Computed values

crystal	symmetry	theory	result
Ca2Au4Ga3Sb	P-4m2, #115	r²SCAN	average QTAIM charge of Ca 1.48 e; average QTAIM charge of Au -1.02 e; average QTAIM charge of Ga 0.36 e; average QTAIM charge of Sb 0.06 e
BaCuSiTe3	Pc, #7	r²SCAN+rVV10	average QTAIM charge of Ba 1.42 e; average QTAIM charge of Cu 0.16 e; average QTAIM charge of Si 0.66 e; average QTAIM charge of Te -0.74 e
K3Mn2Cl7	I4/mmm	r²SCAN+U+rVV10	average QTAIM charge of K 0.88 e; average QTAIM charge of Mn 1.46 e; average QTAIM charge of Cl -0.80 e
ZrNi2Ir	Pmmn, #59	r²SCAN	average QTAIM charge of Zr 1.71 e; average QTAIM charge of Ni -0.26 e; average QTAIM charge of Ir -1.20 e
Ba2Ga2As2P	C2/m, #12	r²SCAN+rVV10	average QTAIM charge of Ba 1.34 e; average QTAIM charge of Ga 0.53 e; average QTAIM charge of As -1.14 e; average QTAIM charge of P -1.46 e
ordered Hf0.25Zr0.75	P63/mmc, #194	r²SCAN	average QTAIM charge of Hf -0.68 e; average QTAIM charge of Zr 0.24 e
CuTi2O2(PO4)2	P21/c	r²SCAN+U	average QTAIM charge of Cu 1.31 e; average QTAIM charge of Ti 2.43 e; average QTAIM charge of P 3.91 e; average QTAIM charge of O -1.40 e
ordered Cd0.5Zn0.5O	Cm, #8	r²SCAN	average QTAIM charge of Cd 1.24 e; average QTAIM charge of Zn 1.26 e; average QTAIM charge of O -1.25 e
Mg3Ag4Zn2In2	P-3m1	r²SCAN	average QTAIM charge of Mg 1.53 e; average QTAIM charge of Ag -1.00 e; average QTAIM charge of Zn -0.33 e; average QTAIM charge of In 0.04 e
TiZn2Sn	P4/mmm, #123	r²SCAN	average QTAIM charge of Ti 1.15 e; average QTAIM charge of Zn -0.29 e; average QTAIM charge of Sn -0.58 e
La4PdAl12	Im-3m, #229	r²SCAN	average QTAIM charge of La 1.06 e; average QTAIM charge of Pd -2.31 e; average QTAIM charge of Al -0.16 e
La6RuSn2	P-62m, #189	r²SCAN	average QTAIM charge of La 0.99 e; average QTAIM charge of Ru -2.15 e; average QTAIM charge of Sn -1.90 e
Rb2NbOCl5	I4mm, #107	r²SCAN+rVV10	average QTAIM charge of Rb 0.89 e; average QTAIM charge of Nb 2.53 e; average QTAIM charge of O -0.94 e; average QTAIM charge of Cl -0.67 e
InNb2S4	Imm2, #44	r²SCAN	average QTAIM charge of In 0.73 e; average QTAIM charge of Nb 1.64 e; average QTAIM charge of S -1.00 e
Li2Au	Pnma, #62	r²SCAN	average QTAIM charge of Li 0.86 e; average QTAIM charge of Au -1.71 e
Rb3TcN3	P21/c, #14	r²SCAN	average QTAIM charge of Rb 0.79 e; average QTAIM charge of Tc 1.65 e; average QTAIM charge of N -1.34 e
CsO2	C2/m	r²SCAN	average QTAIM charge of Cs 0.89 e; average QTAIM charge of O -0.44 e
CsUCl5	C2/c, #15	r²SCAN+U	average QTAIM charge of Cs 0.90 e; average QTAIM charge of U 2.42 e; average QTAIM charge of Cl -0.66 e
Ag3ZnGa6	P-3m1, #164	r²SCAN	average QTAIM charge of Ag -0.16 e; average QTAIM charge of Zn 0.10 e; average QTAIM charge of Ga 0.06 e
Ba3Br2F4	I4/mmm, #139	r²SCAN	average QTAIM charge of Ba 1.67 e; average QTAIM charge of Br -0.79 e; average QTAIM charge of F -0.86 e
UPt2	Cmcm	r²SCAN	average QTAIM charge of U 1.76 e; average QTAIM charge of Pt -0.88 e
Mg2Pd2Zn	Immm	r²SCAN	average QTAIM charge of Mg 1.56 e; average QTAIM charge of Pd -1.58 e; average QTAIM charge of Zn 0.05 e
HfZrBiP	P-6m2, #187	r²SCAN	average QTAIM charge of Hf 1.61 e; average QTAIM charge of Zr 1.54 e; average QTAIM charge of Bi -1.17 e; average QTAIM charge of P -1.97 e
CuMnAsS4	Imma	r²SCAN	average QTAIM charge of Cu 0.62 e; average QTAIM charge of Mn 1.32 e; average QTAIM charge of As 0.97 e; average QTAIM charge of S -0.73 e
CrCoP	Pnma, #62	r²SCAN	average QTAIM charge of Cr 0.98 e; average QTAIM charge of Co -0.06 e; average QTAIM charge of P -0.92 e
rhombohedral PrOF	-	r²SCAN	average QTAIM charge of Pr 2.28 e; average QTAIM charge of O -1.42 e; average QTAIM charge of F -0.86 e
MnCoRhSb	F-43m, #216	r²SCAN	average QTAIM charge of Mn 0.76 e; average QTAIM charge of Co -0.03 e; average QTAIM charge of Rh -0.88 e; average QTAIM charge of Sb 0.15 e
Mg11Ni4In9	Cmmm	r²SCAN	average QTAIM charge of Mg 1.49 e; average QTAIM charge of Ni -1.67 e; average QTAIM charge of In -1.08 e
KNa4Ag3F12	Im-3, #204	r²SCAN	average QTAIM charge of K 0.91 e; average QTAIM charge of Na 0.90 e; average QTAIM charge of Ag 1.31 e; average QTAIM charge of F -0.70 e
Cu2CdSnTe3S	Cm	r²SCAN+rVV10	average QTAIM charge of Cu 0.31 e; average QTAIM charge of Cd 0.65 e; average QTAIM charge of Sn 0.93 e; average QTAIM charge of Te -0.45 e; average QTAIM charge of S -0.87 e
FeCoSn4	I422, #97	r²SCAN	average QTAIM charge of Fe -0.01 e; average QTAIM charge of Co -0.30 e; average QTAIM charge of Sn 0.08 e
RhAu5Zn6	Immm	r²SCAN	average QTAIM charge of Rh -0.53 e; average QTAIM charge of Au -0.61 e; average QTAIM charge of Zn 0.60 e